DFT results

Crystal  Symmetry  Theory  Remark  Result
monoclinic Sr2Ge5N8  Cc, no. 9  PBEsol  -  total spin moment 0.00 μB/formula unit
Zr3O  R32  r2SCAN  -  magnetic moment per formula unit 0.00 μB
NiAs-type CrSb  P63/mmc  LDA  doubtful; other calculations of this phase find no net moment  total magnetic moment per formula unit 2.29 μB
orthorhombic MnK2Si2O6  C2221, no. 20  PBE+U  another spin order may be lower  magnetic moment 5.00 μB/formula unit
FePdAs  P4/nmm  r2SCAN-L  -  net magnetisation 1.07 μB per formula unit
cubic SnCoFeV  F-43m, no. 216  r2SCAN-L  -  net magnetic moment 2.00 μB per formula unit
monoclinic CrK2RbCl6  P21/c, no. 14  r2SCAN+U+rVV10  -  magnetic moment 3.0 μB per formula unit
SrSnGeSe3S  Cc  r2SCAN+rVV10  -  magnetic moment 0.00 μB/formula unit